First-principles data

[DFT (r2SCAN)] Co2NiS6 in Pbca, no. 61 (remark: the magnetic order is undecided): net moment = 0.22 μB/atom
[DFT (r2SCAN)] Fe11Si5 in Pm-3m, no. 221: net moment = 0.99 μB/atom
[DFT-PBEsol] Ga2NiRh3 (11-20) in P-3m1, no. 164, 6.3 Å thick: net moment = 0.23 μB/atom
[r2SCAN+U] CaO9P2W2 in Pnma, no. 62: net moment = 0.00 μB/atom
[r2SCAN+U] BaNi2O6Si in P2/c, no. 13 (remark: the magnetic order is undecided): net moment = 0.06 μB/atom
[DFT (r2SCAN)] In2SSe in R3m, no. 160: net moment = 0.00 μB/atom
[DFT (r2SCAN)] LiO3Sb in R-3, no. 148: net moment = 0.00 μB/atom
[r2SCAN+U] Zn2MnSbO6 in P21/m: net moment = 0.00 μB/atom
[DFT (r2SCAN)] SmPdSn in Pnma (remark: 4f moments left out): net moment = 0.00 μB/atom
[r2SCAN+rVV10] EuSe4Y2 in Pnma, no. 62: net moment = 0.00 μB/atom
[optPBE-vdW] CoMo6Ru in Pm-3, no. 200: net moment = 0.17 μB/atom
[PBE0] CsCuF4 in I4/mcm: net moment = 0.00 μB/atom